r²SCAN run on Ga3Rh2Ba in Cmcm finished: nearest-neighbour Rh–Ga distance = 2.50 angstrom, nearest-neighbour Ba–Ga distance = 3.29 angstrom
r2SCAN+rVV10 run on CdAgAsTe3 in Cc finished: nearest-neighbour As–Te distance = 2.62 angstrom, nearest-neighbour Ag–Te distance = 2.77 angstrom, nearest-neighbour Cd–Te distance = 2.79 angstrom